Computed values

According to r²SCAN, RuCoAs6 (C2/m) has a field gradient Vzz (Co) of 0.67 ×10²¹ V/m², a field gradient's asymmetry (Co) of 0.73, a quadrupole coupling size (Co) of 6.76 MHz, a highest NQR line (Co) of 1.37 MHz, a field gradient Vzz (Ru) of 7.13 ×10²¹ V/m² and a field gradient's asymmetry (Ru) of 0.25.